{"formula": "barium aluminum telluride Ba2AlTe4", "sg": "P21/m", "case": "free holes", "xc": "r²SCAN + SOC", "remark": "The undoped crystal's own electrons and holes change the coefficient by 10 μV/K or more up to 10²⁰ per cm³ at 300 K, up to 10²¹ at 600 K and up to 10²¹ at 900 K, and the second set's often at heavier doping and lower temperature too. Those values, of which some even have their sign reversed, hang on the overlap, and on giving electrons and holes the same relaxation time. r2SCAN can close a real gap. HSE06 gives these bands no gap", "Seebeck coefficient at 300 K (doping 1e+18 per cm³) [μV/K]": -12, "Seebeck coefficient at 300 K (doping 1e+19 per cm³) [μV/K]": -11, "Seebeck coefficient at 300 K (doping 1e+20 per cm³) [μV/K]": 12, "Seebeck coefficient at 300 K (doping 1e+21 per cm³) [μV/K]": 1}
{"formula": "(101) Ag8Zn3CoSc4F28 surface", "sg": "P-1", "xc": "r2SCAN meta-GGA", "surface energy [J/m2]": 0.48}
{"formula": "Bi3S3O2", "sg": "I4/mmm", "case": "biaxially strained by +1.6% in the (001) plane", "xc": "rVV10", "remark": "without LO-TO splitting", "highest zone-center phonon [cm-1]": 484}
{"formula": "Fm-3m NbC(100) on Cm B4C(010)", "xc": "r²SCAN+rVV10", "shortest distance across [Å]": 1.57}
{"formula": "barium magnesium phosphide BaMg2P2", "sg": "P-3m1", "case": "oxygen-on-phosphorus substitution (OP), in the growth regime where the defect forms most readily", "xc": "r²SCAN+rVV10 with HSE06 band edges", "formation energy with Fermi level at valence band top (charge +1) [eV]": 0.58, "formation energy with Fermi level at valence band top (charge 0) [eV]": 2.34}
{"formula": "lithium rhodium fluoride LiRhF6", "sg": "R-3", "xc": "r2SCAN meta-GGA", "electron effective mass [m_e]": 23.00}
{"formula": "Fe-Co compound Fe3Co2", "sg": "I4/mmm", "xc": "r2SCAN meta-GGA", "remark": "metallic, and in good metals electrons carry most of the heat", "bulk over shear modulus": 1.83, "longitudinal sound speed [km/s]": 6.42, "transverse sound speed [km/s]": 3.61, "mean sound speed [km/s]": 4.01, "Debye temperature [K]": 529, "minimum lattice thermal conductivity [W/(m K)]": 1.5}
{"formula": "Gd-Cd compound Gd3Cd7", "sg": "Cmmm", "xc": "HSE06 hybrid DFT", "theoretical band gap [eV]": 0.00}
{"formula": "Nb2Co3Pt2", "sg": "C2/m", "xc": "r2SCAN meta-GGA", "formation energy [eV/atom]": -0.32}
{"formula": "a-HfSiO4 covered by Co3Mg", "xc": "r2SCAN meta-GGA", "remark": "a learned potential made the glass; this method failed a lab check: effective work function on HfO₂", "effective work function [eV]": 3.848}
{"formula": "zirconium niobium carbide ZrNb2C3", "sg": "Immm", "xc": "r2SCAN meta-GGA", "plasma frequency [eV]": 6.10, "rms Fermi velocity [×10⁵ m/s]": 7.47, "resistivity times mean free path [×10⁻¹⁶ Ω m²]": 10.1, "lowest plasma frequency [eV]": 5.53, "highest plasma frequency [eV]": 6.51, "resistivity times mean free path along best axis [×10⁻¹⁶ Ω m²]": 8.90}
{"formula": "strontium bismuth palladium oxide SrBi2PdO6", "sg": "R3", "xc": "r2SCAN meta-GGA", "remark": "elastically unstable", "density [g/cm³]": 7.86}
{"formula": "nickel tin telluride Ni5SnTe2", "sg": "I4/mmm", "xc": "r²SCAN+rVV10", "permittivity at 633 nm (ε1)": -9.4, "permittivity at 633 nm (ε2)": 19}
{"formula": "Pb(NH3)2Cl2", "sg": "C2/m", "xc": "HSE06 hybrid DFT", "theoretical band gap [eV]": 4.24}
{"formula": "ScNi2RuC", "sg": "P4/mmm", "xc": "r2SCAN meta-GGA", "bulk modulus [GPa]": 216}
{"formula": "gallium aluminum antimonide GaAlSb2", "sg": "R3m", "xc": "r2SCAN meta-GGA", "electron effective mass [m_e]": 0.06}